When F4 Mg1 Na2 in I4/mmm is calculated with DFT-r2SCAN, the total spin moment is 0.00 μB/formula unit. We ran r²SCAN+rVV10 on Au3 Li1 S2 in R3̄m and found that its net moment per formula unit is 0.00 μB. We ran r²SCAN+U on Cs3 Ge2 O11 U2 in P2₁/c and found that its magnetic moment is 1.00 μB/formula unit. When PdNi4 in C2/m is calculated with DFT-PBEsol (remark: another spin order may be lower), the magnetic moment per formula unit is 2.86 μB. When Sc5AgIn6 in Immm is calculated with DFT-r2SCAN, the net magnetic moment is 0.00 μB per formula unit. When C2 Cl10 O2 Pt5 in P1 is calculated with r²SCAN+D4, the total magnetic moment is 0.00 μB per formula unit. We ran DFT (LDA) on antiperovskite Fe₃AlC and found that its total magnetic moment per formula unit is 1.19 μB. When Br12 La7 Mn1 in P1̄ is calculated with r²SCAN+rVV10, the total magnetic moment per formula unit is 0.71 μB. When Co1 Si1 in R3̄m is calculated with DFT-PBEsol, the total magnetic moment is 0.47 μB per formula unit. We ran DFT-r2SCAN on rock-salt VC in Fm3̄m and found that its total magnetic moment is 0.00 μB per formula unit. When I1 Mn1 O4 in Pnma is calculated with DFT-r2SCAN (remark: another spin order may be lower), the magnetic moment per formula unit is 4.00 μB. We ran r²SCAN+rVV10 on CoRh in P3m1 (remark: another spin order may be lower) and found that its net magnetisation per formula unit is 2.50 μB. When Nb1 O6 Pb2 Ru1 in P4/mcc is calculated with DFT-PBE (remark: another spin order may be lower), the total spin moment is 0.80 μB per formula unit. When Li3 Na12 Nb4 O16 in I4̄3m is calculated with DFT-r2SCAN (remark: the magnetic order is undecided), the magnetic moment per formula unit is 3.00 μB. We ran DFT-r2SCAN on C1 Mo2 Si2 Sm1 in P4/mmm (remark: 4f moments left out) and found that its net magnetisation per formula unit is 0.00 μB. We ran DFT-PBEsol on Al1 O4 Os1 in P2₁/c (remark: other calculations of this phase find no net moment) and found that its net magnetisation per formula unit is 0.63 μB. When La1 Mn4 Si2 in P4₂/mnm is calculated with DFT-r2SCAN, the total spin moment is 0.00 μB/formula unit. We ran r²SCAN+rVV10 on S7 Sc3 Zr4 in P6̄ and found that its magnetic moment is 0.00 μB/formula unit. When Ba2CdHfO5 in Pmm2 is calculated with DFT-r2SCAN, the total magnetic moment is 0.00 μB per formula unit. We ran WC on Pb2 U1 in Cmmm (remark: another spin order may be lower) and found that its magnetic moment is 2.69 μB per formula unit. When Ba2 K2 O6 Te1 in C2/c is calculated with r²SCAN0, the magnetic moment per formula unit is 0.00 μB. When Li1 N3 Zr2 in Cmcm is calculated with DFT-r2SCAN, the total spin moment per formula unit is 0.00 μB. When Mn2 O20 Ta6 Zn3 in P1 is calculated with r²SCAN+U, the net magnetic moment is 0.00 μB/formula unit. When Ba1 Cu3 S3 in Pm3̄n is calculated with DFT-r2SCAN, the net magnetic moment is 0.00 μB/formula unit. We ran DFT-r2SCAN on Al4 Ce1 Ge2 Pt1 in R3̄m and found that its total spin moment is 0.00 μB per formula unit. We ran vdW-DF-cx on Fe3 Ni1 Pt2 in P4/mmm (remark: another spin order may be lower) and found that its magnetic moment is 9.88 μB/formula unit. When Co1 Cu1 Mn1 Ni1 in P4mm is calculated with DFT-PBE (remark: another spin order may be lower), the total magnetic moment is 3.77 μB/formula unit. We ran DFT-PBEsol on C1 Li3 Ti4 in R3̄m and found that its magnetic moment is 0.00 μB/formula unit. When Li2 Os1 Si1 Sr1 in P4/nmm is calculated with DFT-r2SCAN, the net magnetic moment is 0.00 μB/formula unit. We ran revPBE on rock-salt CrN (remark: not the ground state) and found that its net magnetisation per formula unit is 2.16 μB. We ran r²SCAN+rVV10 on C₃₂H₂₈Cl₄CuN₆O₂ in P1̄ and found that its magnetic moment is 1.00 μB/formula unit. We ran DFT-PBEsol on LiPdH in P-6m2 and found that its total magnetic moment is 0.00 μB per formula unit.